Ba2LaCu3O7 (Pmmm) / PET-OMat-S (machine-learned potential) / cell volume V 185.0 Å³ / number of atoms in the cell 13
RhSn2 (Fm-3m) / HSE06 / unit cell volume (12 atoms) 252.2 Å³
Ag4PdAuSn2 (Pm) / PBE / unit cell volume (8 atoms) 153.0 Å³ / volume per atom 19.13 Å³
Ra2CrF6 (Cmce) / r2SCAN+U / cell volume V 602.3 Å³ / number of atoms in the cell 36
Zn2As3I (C2/c) / PBE / volume of the unit cell (24 atoms) 582.8 Å³
InGa3P3As (P3m1) / GFN1-xTB (tight binding) / unit cell volume 187.0 Å³ / number of atoms in the cell 8
FeNb5O14 (P-1) / r2SCAN / unit cell volume 1071 Å³ / number of formula units Z 4 / volume per atom 13.39 Å³
Li2LuAuCl6 (P-1) / r2SCAN / volume of the unit cell 261.5 Å³ / number of atoms in the cell 10
Pb2ZnOsO6 (I4/m) / PBEsol / unit cell volume 247.7 Å³ / number of formula units Z 2
CsK2Cu3As2 (R-3m) / TM / volume of the conventional unit cell (hexagonal axes, 24 atoms) 591.5 Å³
CaPd2Sn (R-3m) / PET-MAD-S 1.6 (machine-learned potential) / cell volume V (hexagonal axes) 258.3 Å³ / number of atoms in the cell 12
MgZn2S3 (Cmc21) / HSEsol / volume of the conventional unit cell (Z = 4) 487.0 Å³
YSc2Al3N6 (C2/m) / PET-OMAD-S (machine-learned potential) / volume of the unit cell 264.5 Å³ / number of formula units Z 2
GdGa3O6 (C2/m) / SevenNet-0 (machine-learned potential) / cell volume (20 atoms) 258.9 Å³ / volume per atom 12.95 Å³
ScHfFe2 (Fm-3m) / r2SCAN / unit cell volume 255.2 Å³ / number of atoms in the cell 16
Si4Ge3C (P-43m) / PBEsol / unit cell volume (8 atoms) 147.3 Å³
Ag2MgSnS4 (P-42m) / r2SCAN+rVV10 / unit cell volume (8 atoms) 188.2 Å³
Rb3MoN3 (Cmcm) / r2SCAN / unit-cell volume (Z = 4) 666.4 Å³ / volume per atom 23.80 Å³
NdIr2Ge2 (P4/nmm) / PBEsol / unit cell volume (Z = 2) 177.5 Å³ / volume per atom 17.75 Å³
MoCd12 (Im-3) / MACE-MPA-0 (machine-learned potential) / cell volume 580.9 Å³ / number of formula units Z 2
Ir4Si3 (Pnma) / r2SCAN / conventional cell volume 409.1 Å³ / number of formula units Z 4 / volume per atom 14.61 Å³
In8SeS3 (Cm) / r2SCAN / volume of the conventional unit cell (24 atoms) 606.1 Å³
B2 ZrRh / PBEsol / unit cell volume (2 atoms) 34.43 Å³
zinc blende SiGe / CHGNet 0.3.0 (machine-learned potential) / unit cell volume 177.0 Å³ / number of atoms in the cell 8